With r²SCAN+rVV10, we obtain for HgBiAs (Cmcm) an unscreened Drude plasma energy of 5.65 eV, a lowest of the three principal unscreened plasma energies of 3.24 eV, an energy of the lowest plasmon mode of 12.51 eV, a plasmonic quality factor −ε1/ε2 at 633 nm of 1.3, a solar absorptance of an opaque sample of 21 % and a visible light transmission (VLT) through a 10 nm film of 16 %.
Calculations on SmOs2Si2 (I4/mmm) with DFT (r2SCAN) yield an unscreened Drude plasma energy of 4.82 eV, a lowest of the three principal unscreened plasma energies of 4.21 eV, an energy of the lowest plasmon mode of 19.38 eV, a solar absorptance of an opaque sample of 48 %, a visible light transmission (VLT) through a 10 nm film of 43 % and a hyperbolic bandwidth of 0.00 eV.
Calculations on ScZr2Pd2 (P4/mbm) with DFT (r2SCAN) yield an unscreened Drude plasma energy of 2.68 eV, a lowest of the three principal unscreened plasma energies of 2.53 eV, an energy of the lowest plasmon mode of 11.97 eV, a plasmonic quality factor −ε1/ε2 at 633 nm of 0.33, a solar absorptance of an opaque sample of 40 % and a visible light transmission (VLT) through a 10 nm film of 30 %.
Calculations on tetragonal Ba4AgZn (P4/mmm) with r²SCAN+rVV10 yield an unscreened Drude plasma energy of 2.76 eV, a lowest of the three principal unscreened plasma energies of 1.97 eV, an energy of the lowest plasmon mode of 7.75 eV, a plasmonic quality factor −ε1/ε2 at 633 nm of 0.51, a solar absorptance of an opaque sample of 45 % and a visible light transmission (VLT) through a 10 nm film of 47 %.